Calculated properties

Crystal & Symmetry & Case & Theory & Remark & Result \\
\hline
Al$_{2}$NbZr$_{3}$C$_{2}$ & P3m1 & +2% (0001) biaxial strain & MS2 & - & density of states within about 0.2 eV of the Fermi level 0.368 states/eV per atom \\
film of Tm$_{2}$O$_{2}$S(0001) on ilmenite-type CaSnO$_{3}$(0001) & - & - & r2SCAN+rVV10 & - & work of separation 0.77 J/m²; shortest distance across 2.30 Å; interface dipole 2.97 eV \\
ordered Sb$_{2}$Se$_{0.75}$S$_{2.25}$ & P$\bar{1}$ & excess electron self-trapped as a small polaron & r2SCAN+rVV10 & no self-trapped carrier was found & trapping energy 0.00 eV \\
TaMn$_{2}$O$_{5}$ & Cmcm & - & HSE & - & theoretical gap of one spin 5.80 eV \\
SnBa$_{2}$N$_{2}$ & Cmce & - & r²SCAN & - & electrons per atom (filled shells, N 2p) 4.5; band centre from the Fermi level (filled shells, N 2p) -1.91 eV \\
HoGdLi$_{2}$F$_{8}$ & I$\bar{4}$ & - & r²SCAN & 4f levels left out & energy above hull 2 meV/atom; density 5.62 g/cm³; net moment without the 4f moments of Ho 7 μB per formula unit \\
Sc2Ru2C3 & C2/m & - & r²SCAN & - & colour CIELAB (L*) 75; colour CIELAB (a*) -1; colour CIELAB (b*) 3; colour CIELAB (C*) 3 \\
In$_{2}$BiSbO$_{8}$ & Cmmm & - & r²SCAN & - & elastic constant (C44) 62.2 GPa; elastic constant (C55) 91.4 GPa; elastic constant (C66) 28.2 GPa \\
InNbRu$_{2}$ & P4/mmm & - & r²SCAN & - & formation energy -0.33 eV per atom \\
RuFeLaGe$_{2}$ & I$\bar{4}$m2 & - & r²SCAN & - & electrons per atom (filled shells, Ru 4d) 7.5; band centre from the Fermi level (filled shells, Ru 4d) -2.43 eV; electrons per atom (filled shells, Ge 4s) 1.3; band centre from the Fermi level (filled shells, Ge 4s) -9.22 eV; electrons per atom (filled shells, Ge 4p) 2.9; band centre from the Fermi level (filled shells, Ge 4p) -3.29 eV \\
RhFeTi$_{2}$Sb$_{2}$(0001) & R3m & top layer Ti, then Rh and, on the other side, top layer Sb, then Fe & r²SCAN & - & mean surface energy 1.57 J/m²; mean tensile surface stress averaged over directions 0.1 N/m \\
Hf4GaC2Te & Amm2 & - & GGA-PBEsol & - & density of states within about 0.4 eV of the Fermi level 0.273 states/eV per atom \\
Sc2GeS & I41/amd & temperature: 300, mass of: S, mass: 16.0 & Boltzmann equation in r2SCAN, with S's mass set to 16 & without scattering by electrons; metallic, and in good metals electrons carry most of the heat; the lattice part leaves out scattering by electrons, so may be too high & lattice thermal conductivity along b at 300 K by the Boltzmann equation in r2SCAN, with one element's mass changed 22.19 W/(m K); lattice thermal conductivity along c at 300 K by the Boltzmann equation in r2SCAN, with one element's mass changed 14.65 W/(m K) \\
Bi$_{2}$CuPt$_{7}$Sb$_{2}$ & I4/mmm & - & r²SCAN & - & states at the Fermi level 0.59 per eV per atom \\
Ge$_{4}$O$_{3}$F$_{9}$ & R3 & - & r2SCAN+rVV10 & - & largest atomic moment 0.20 μB; magnetisation 0.00 T; lead of parallel spins over the best other order -7.9 meV per magnetic atom \\
Pd$_{6}$Sc$_{5}$Y & Cmmm & - & r²SCAN & - & colour CIELAB (L*) 72; colour CIELAB (a*) 8; colour CIELAB (b*) 24; colour CIELAB (C*) 25 \\